DFT results

Crystal  Space group  Case  Method  Remark  Result
MnI2O6  P21  N_{O} center (site 6 of 6), x_N = 8.33%  DFT (LDA)  not the ground state  net spin magnetization integrated over the cell 9 Bohr magnetons; maximum spin magnetic moment on a single atom 4.296 Bohr magnetons
CaGa4O7  C2/c  Pb substituting for Ga (site 2 of 2), 1 in 8  DFT-PBEsol  -  net spin magnetization integrated over the cell 0.944 Bohr magnetons; maximum spin magnetic moment on a single atom 0.186 Bohr magnetons
GaBPSb  P3m1  neutral V_{Sb} center, 36-atom host supercell  DD-RSH-CAM  -  net spin magnetization integrated over the cell 1 Bohr magnetons; maximum spin magnetic moment on a single atom 0.196 Bohr magnetons
Cs2KIrBr6  Fm-3m  Pd substituting for Ir, 1 in 4  DFT-r2SCAN  -  net spin magnetization integrated over the cell 1 Bohr magnetons; maximum spin magnetic moment on a single atom 0.555 Bohr magnetons
FeAuZn  P4/nmm  Mo substituting for Fe, 1 in 8  DFT-PBEsol  doubtful  net spin magnetization integrated over the cell 11.47 Bohr magnetons
Rb2TiBr6  Fm-3m  In substituting for Ti, 1 in 4  DFT-r2SCAN  doubtful: the moment doesn't fit the electron count, so bands are partly filled on this k-mesh  net spin magnetization integrated over the cell 0.501 Bohr magnetons; maximum spin magnetic moment on a single atom 0.041 Bohr magnetons
K4BaU3O12  Im-3m  Nb_{U} center, 1/6 substitution  TASK  -  net spin magnetization integrated over the cell 1 Bohr magnetons; maximum spin magnetic moment on a single atom 0.175 Bohr magnetons
zircon-type hafnium orthosilicate  -  Ru_{Si} center, 1/8 substitution  MS-B86bl  -  net spin magnetization integrated over the cell 2 Bohr magnetons; maximum spin magnetic moment on a single atom 1.265 Bohr magnetons
Pd3V2S8  -  P_{S} center (3-fold site) in a sheet, x_P = 3.12%  DFT-r2SCAN  doubtful: the cells may differ in a second way, such as a distortion that only some of them made, so their differences needn't come from the stated change  net spin magnetization integrated over the cell 1 Bohr magnetons
PbFCl-type calcium hydride chloride  P4/nmm  neutral V_{H} center, 48-atom host supercell  r²SCAN+D4  -  net spin magnetization integrated over the cell 1 Bohr magnetons; maximum spin magnetic moment on a single atom 0.050 Bohr magnetons
ZrRhPdNi  Pmmm  Zn_{Rh} center, 1/8 substitution  DFT-r2SCAN  doubtful  net spin magnetization integrated over the cell 1.01 Bohr magnetons
FeMnAl2  P4/mmm  Zn_{Fe} center, 1/8 substitution  optB86b-vdW  doubtful: the result may owe much to the strain of another method's geometry  net spin magnetization integrated over the cell 17.52 Bohr magnetons; maximum spin magnetic moment on a single atom 2.639 Bohr magnetons
β-TeO₃  -  gold-on-tellurium substitution, Au doping level: 12.5%  DFT-r2SCAN  -  net spin magnetization integrated over the cell 1 Bohr magnetons; maximum spin magnetic moment on a single atom 0.117 Bohr magnetons
Ba2VN3  Cmcm  neutral v_{Ba} center, 36-atom host supercell  r²SCAN+rVV10  -  net spin magnetization integrated over the cell 2 Bohr magnetons; maximum spin magnetic moment on a single atom 0.341 Bohr magnetons
magnesium orthogermanate  I41/amd  Ti_{Mg} center, 1/8 substitution  DFT-PBEsol  doubtful: the moment doesn't fit the electron count, so bands are partly filled on this k-mesh  net spin magnetization integrated over the cell 0.765 Bohr magnetons; maximum spin magnetic moment on a single atom 0.674 Bohr magnetons
MgAuF5  P-1  In_{Mg} center, 1/4 substitution  DFT-PBEsol  -  net spin magnetization integrated over the cell 1 Bohr magnetons; maximum spin magnetic moment on a single atom 0.512 Bohr magnetons